Task: estimate the r2SCAN+rVV10 result for a PtTe(0001) [R-3m]/MoP2(010) [Cmc21] stack.
Answer: work of separation per unit area 0.523 J m-2, shortest nearest-neighbor distance across the interface 2.69 Å and work function of PtTe minus that of MoP2 -0.135 eV

Q: What does r2SCAN+rVV10 give for Fm-3m YSe(100) on Im-3m Ir3Ge7(100)?
A: The work of separation per unit area is 1.95 J m-2, the shortest nearest-neighbor distance across the interface is 2.54 Å and the work function of YSe minus that of Ir3Ge7 is -1.45 eV.

Q: What does r2SCAN+rVV10 give for Pnma CaSnO3(010) on F-43m GaAs(100), fit 2?
A: The work of separation per unit area is 1.67 J m-2, the shortest nearest-neighbor distance across the interface is 1.94 Å and the interface dipole barrier is -0.0111 eV.

Task: estimate the r2SCAN+rVV10 result for a La2O2S(0001) [P-3m1]/CuInSe2(101) [I-42d] stack.
Answer: work of separation per unit area 0.476 J m-2, shortest nearest-neighbor distance across the interface 1.90 Å and interface dipole barrier -1.14 eV